Computed values

N5 Ti3 Zr2 [#71] by GGA-PBEsol → unit cell volume 207.7 Å³, number of formula units Z 2, volume per atom 10.39 Å³
Ag1 Al5 Y6 [#65] by r²SCAN → unit cell volume (Z = 2) 567.4 Å³